crystal  space group  case  theory  remark  phonon thermal conductivity in the a direction inside one 100 nm grain [W m-1 K-1]  intragranular κ_lat along the b axis (grain size 100 nm) [W m-1 K-1]  phonon thermal conductivity in the c direction inside one 100 nm grain [W m-1 K-1]
NaGaGe2O6 clinopyroxene  -  at 300 kelvin  DFT-r2SCAN  -  2.3  2.6  3.8
SnSe2  R-3m  at 600 K  r2SCAN+rVV10  -  3.8  3.8  0.46
AlSe  #187  at 300 kelvin  r2SCAN+rVV10  -  16  16  0.86
Sr6AlIr2O12  #12  at 300 kelvin  DFT-r2SCAN  -  2.3  3.1  2.2
CoVO4  #12  at 600 kelvin  r2SCAN+U  -  6.5  9.2  5.2
Ca2MnAlSe5  #36  at 300 kelvin  DFT-r2SCAN  metallic, and in good metals electrons carry most of the heat; the lattice part leaves out scattering by electrons, so may be too high  1.7  0.55  0.63
SrCa5Te6  #12  at 600 kelvin  r2SCAN+rVV10  -  2.4  2.2  2.4
Ba2YF7  P21/c  at 300 K  DFT-r2SCAN  -  1.1  1.1  1.2
HfTi2Pd4Sb4  I-42m  at 300 K  DFT-r2SCAN  -  4.0  4.0  3.9
BaMgO2  #152  at 300 kelvin  DFT-r2SCAN  -  2.6  2.6  2.8
Ca3As2P  P-62m  at 300 K  r2SCAN+rVV10  -  2.7  2.7  3.5
Li6MoN4  P42/nmc  at 300 K  DFT-r2SCAN  -  6.2  6.2  6.6